{"formula": "LaIrPtAl5", "sg": "Imm2", "xc": "r²SCAN", "mean Bader charge (La) [e]": 1.57, "mean Bader charge (Ir) [e]": -4.67, "mean Bader charge (Pt) [e]": -4.23, "mean Bader charge (Al) [e]": 1.47}
{"formula": "BaYCl5", "sg": "C2/c", "xc": "r2SCAN+rVV10", "mean Bader charge (Ba) [e]": 1.65, "mean Bader charge (Y) [e]": 2.18, "mean Bader charge (Cl) [e]": -0.77}